{"compound": "CsK2As", "space_group": "Fm-3m", "method": "DFT-PBEsol", "calculated smallest direct gap [eV]": 0.933}
{"compound": "YPdAuSn", "space_group": "F-43m", "method": "DFT-r2SCAN", "electrons per atom (filled shells, Y 4d)": 2.2, "band centre from the Fermi level (filled shells, Y 4d) [eV]": -2.98, "electrons per atom (filled shells, Pd 4d)": 9.4, "band centre from the Fermi level (filled shells, Pd 4d) [eV]": -2.91, "electrons per atom (filled shells, Au 5d)": 9.6, "band centre from the Fermi level (filled shells, Au 5d) [eV]": -5.15}
{"compound": "Ne", "space_group": "Im-3m", "system": "at 1.5 GPa", "method": "HSE06+D3", "calculated band gap [eV]": 15.02, "measured": "Ne (solid, Fm-3m) at ambient pressure: band gap 21.69 eV (0 K)"}
{"compound": "Fe3Co4Rh", "space_group": "P4/mmm", "method": "DFT-r2SCAN", "unscreened plasma energy of free electrons [eV]": 6.00, "least unscreened plasma energy over polarisations [eV]": 5.93, "lowest plasmon [eV]": 14.98, "plasmonic quality −ε1/ε2 at 633 nm": 0.17, "sunlight absorbed by an opaque piece [%]": 35, "daylight through a 10 nm film [%]": 21}
{"compound": "MnFeAl", "space_group": "P4/nmm", "method": "MVS", "net magnetic moment [μB/atom]": 1.76}
{"compound": "Cu2HgSiSe2.5S1.5", "space_group": "Pmn21", "system": "random alloy", "method": "DFT-r2SCAN", "mixing energy [meV/atom]": 5.6, "interaction parameter [eV per shared site]": 0.048, "density [g/cm³]": 5.88, "volume above Vegard's law [%]": 0.0}
{"compound": "Zr8ON6", "space_group": "Fm-3m", "method": "DFT-r2SCAN", "net magnetic moment [μB/atom]": 0.00}
{"compound": "LiCl", "space_group": "P63mc", "system": "(11-20) surface", "method": "DFT-r2SCAN", "surface energy [J/m2]": 0.26}
{"compound": "ullmannite-type IrSbSe", "method": "HSE06 with spin–orbit coupling", "undoped Seebeck coefficient (900 K) [μV/K]": 457}
{"compound": "La3Au3Si2", "space_group": "Cmcm", "method": "DFT-r2SCAN", "unscreened plasma energy of free electrons [eV]": 2.16, "least unscreened plasma energy over polarisations [eV]": 1.65, "lowest plasmon [eV]": 12.71, "sunlight absorbed by an opaque piece [%]": 48, "daylight through a 10 nm film [%]": 28, "width of hyperbolic range [eV]": 0.00}
{"compound": "Na3Gd(BO3)2", "space_group": "P2_1/c", "method": "DFT-r2SCAN", "magnetisation [T]": 0.57}
{"compound": "W2IrCo2Si4", "space_group": "P3m1", "method": "DFT-PBEsol", "lowest optical phonon at the zone centre (negative if imaginary) [cm⁻¹]": 76.59}